First-principles data

Task: estimate the HSE06 hybrid DFT result for CsTlZnBr₄ (P2₁/m, monoclinic).
Answer: calculated band gap 4.45 eV

Q: What does HSE06 hybrid DFT give for Hg3ZnF4 (P21/c)?
A: The calculated band gap is 1.52 eV.

Task: estimate the HSE06 hybrid DFT result for C22H40N2O4 (P-1).
Answer: calculated band gap 4.78 eV

Q: What does HSE06@PBE give for BAl2PAs2 (I-4m2)?
A: The calculated band gap is 1.42 eV.

Task: estimate the GFN1-xTB (tight binding) result for ordered Ge₀.₈₇₅Si₀.₁₂₅ (P4̄m2, tetragonal) (+2% axial strain in the [100] direction).
Answer: calculated band gap 0.00 eV

Task: estimate the HSE06 hybrid DFT result for KLa₂CuSe₄ (Cmcm, orthorhombic).
Answer: calculated band gap 1.79 eV

Q: What does HSE06 hybrid DFT give for the NaLuPo₂(112̄0) surface (R3̄m, rhombohedral) (6.6 Å slab)?
A: The calculated band gap is 1.24 eV.

Task: estimate the r2SCAN+rVV10 result for Bi2MgS4 (Fd-3m).
Answer: calculated band gap 1.98 eV

When CuInS2 (chalcopyrite, I-42d) is measured, the band gap is 1.5 eV (298 K).
Task: estimate the WC result for CuInS2 (Fdd2) (I-42d order).
Answer: calculated band gap 0.00 eV

Q: What does r2SCAN meta-GGA give for La₄FeCuCo₂Ge₈ (Cm, monoclinic) ((001) in-plane biaxial strain of -3%)?
A: The calculated band gap is 0.00 eV.

Q: What does r2SCAN+rVV10 give for C₅H₃Ag₂N₃O₅ (P2₁/c, monoclinic)?
A: The calculated band gap is 1.78 eV.

Task: estimate the r2SCAN meta-GGA result for TaCo₂B₂ (Cmc2₁, orthorhombic).
Answer: calculated band gap 0.00 eV